Task: estimate the DFT (r2SCAN) result for Ba₃SrBiO₆ (R3̄).
Answer: electron band mass 1.30 m0

Task: estimate the r2SCAN shifted to the HSE06 gap result for CsSeO3F (P21/c).
Answer: optical absorption edge at 1 μm⁻¹ (direct transitions only) 6.45 eV, computed E_onset − E_g 0.64 eV, optical absorption edge at 10 μm⁻¹ (direct transitions only) 7.10 eV, absorption coefficient at 589 nm from direct transitions 0.00 per μm and ideal PCE at 0.5 μm absorber thickness (direct transitions only) 0.0 %

Q: What does DFT (r2SCAN) give for U₃VSb₅ (P6₃/mcm)?
A: The U 6d orbital occupancy per atom is 2.6, the U 5f orbital occupancy per atom is 3.1, the occupied U 5f band centre relative to E_F is -0.74 eV, the V 3d orbital occupancy per atom is 3.9, the occupied V 3d band centre relative to E_F is -1.54 eV and the Sb 5s orbital occupancy per atom is 1.5.

Q: What does r2SCAN with HSE06 band edges give for S-site F in Ag₂AlBS₄ (I4̄)?
A: The unpaired-spin count for q = +1 is 0.00, the unpaired-spin count for q = 0 is 1, the unpaired-spin count for q = -1 is 0.00 and the unpaired-spin count for q = -3 is 0.00.

Q: What does hybrid DFT (HSE06) give for Ti₂WO₆ (C2/m)?
A: The computed bandgap is 0.2 eV.

Q: What does r2SCAN+U+rVV10 give for C₁₄H₂₆Mo₂N₃NaO₁₇ (P1)?
A: The stiffness coefficient c24 is 0.6 GPa, the stiffness coefficient c25 is 4.3 GPa, the stiffness coefficient c26 is 2.7 GPa, the stiffness coefficient c34 is -1.1 GPa, the stiffness coefficient c35 is 5.2 GPa and the stiffness coefficient c36 is -1.8 GPa.

Task: estimate the r2SCAN+rVV10 result for C10H8BrNO2 (P-1).
Answer: C 2p orbital occupancy per atom 2.7, C 2p-band center vs. VBM (occupied states) -5.59 eV, H 1s orbital occupancy per atom 0.6, H 1s-band center vs. VBM (occupied states) -6.99 eV, O 2p orbital occupancy per atom 4.6 and O 2p-band center vs. VBM (occupied states) -5.76 eV

Q: What does DFT (r2SCAN) give for Ca2InRh3O8 (R3m)?
A: The stiffness coefficient c11 is 240 GPa, the stiffness coefficient c12 is 145 GPa, the stiffness coefficient c13 is 113 GPa, the stiffness coefficient c33 is 199 GPa, the stiffness coefficient c44 is 21.0 GPa and the stiffness coefficient c14 is 15.7 GPa.

Task: estimate the r2SCAN+U result for CaAg2CuF6 (P21/c).
Answer: energy above the convex hull 48 meV/atom and crystallographic density D_x 5.23 g cm⁻³

Q: What does DFT (r2SCAN) give for CrMnCoSi (F-43m)?
A: The saturation magnetisation μ_0M_s is 0.52 T and the P(E_F) is 100 %.

Experimentally, KCoAu3(CN)6 (P312) has a density of 4.48 g/cm³ (trigonal, single crystal, measured density).
Task: estimate the DFT (r2SCAN) result for KCoAu3(CN)6 (P312).
Answer: energy above the convex hull 235 meV/atom, cohesive energy 5.17 eV per atom, crystallographic density D_x 4.50 g cm⁻³ and E_form (SOC) 0.144 eV per atom

Task: estimate the HSE06 + SOC result for holes in Sb2F7 (P21/m).
Answer: thermoelectric power at 900 K and a carrier density of 1e+18 cm⁻³ 767 μV/K, thermoelectric power at 900 K and a carrier density of 1e+19 cm⁻³ 569 μV/K, thermoelectric power at 900 K and a carrier density of 1e+20 cm⁻³ 372 μV/K and thermoelectric power at 900 K and a carrier density of 1e+21 cm⁻³ 186 μV/K